## barium yttrium oxide (space group Pnma)
r²SCAN with HSE06 band edges results
p-type doping limit above the VBM: 0.70 eV
n-type pinning energy below the conduction band minimum: 0.11 eV

## dibarium trisilicate (space group P2<sub>1</sub>/c)
r²SCAN with HSE06 band edges results
remark: only lower bounds
p-type doping limit above the VBM: 0.84 eV

## CdMg<sub>2</sub>SeS<sub>2</sub> (space group Cmc2<sub>1</sub>)
r²SCAN+rVV10 with HSE06 band edges results
remark: only lower bounds
p-type doping limit above the VBM: 0.21 eV
n-type pinning energy below the conduction band minimum: -0.17 eV

## ScInS3 (space group Cmc21)
r²SCAN+rVV10 with HSE06 band edges results
p-type doping limit above the VBM: 0.48 eV
n-type pinning energy below the conduction band minimum: 0.19 eV

## LaSbS<sub>2</sub>Br<sub>2</sub> (space group P2<sub>1</sub>/c)
r²SCAN+rVV10 with HSE06 band edges results
remark: only lower bounds
p-type doping limit above the VBM: 0.50 eV
n-type pinning energy below the conduction band minimum: 0.70 eV

## ZrSi<sub>2</sub>O<sub>6</sub> (space group C2/c)
r²SCAN with HSE06 band edges results
p-type doping limit above the VBM: 1.46 eV

## orthorhombic dicalcium germanide
r²SCAN with HSE06 band edges results
p-type doping limit above the VBM: -0.69 eV
n-type pinning energy below the conduction band minimum: -0.51 eV

## MgTa2Ir3Sb3 (space group Cc)
r²SCAN with HSE06 band edges results
p-type doping limit above the VBM: 0.05 eV
n-type pinning energy below the conduction band minimum: 0.25 eV

## ordered inverse spinel zinc orthostannate (space group P4<sub>1</sub>22)
r²SCAN with HSE06 band edges results
p-type doping limit above the VBM: 1.63 eV
n-type pinning energy below the conduction band minimum: -0.68 eV